Simulation summary

| Crystal | Symmetry | Method | Result |
|---|---|---|---|
| rhombohedral PbSnTe2 | R-3m, no. 166 | r²SCAN+rVV10 | mean electron effective mass 0.19 electron masses |
| monoclinic MgV2Co3Sb3 | Cc, no. 9 | r²SCAN shifted to the HSE06 gap | calculated onset above band gap 0.22 eV; onset of direct absorption at 10 per μm 1.76 eV; direct absorption at 589 nm 49 per μm; efficiency of an ideal solar cell 0.5 μm thick by direct absorption 26.9 % |
| La4NiPt3Si4 | C2 | DFT-HSE06 | calculated band gap 0.00 eV |
| monoclinic Os4Al13 | C2/m, no. 12 | DFT-r2SCAN | colour CIELAB (L*) 68; colour CIELAB (a*) -2; colour CIELAB (b*) -1; colour CIELAB (C*) 2 |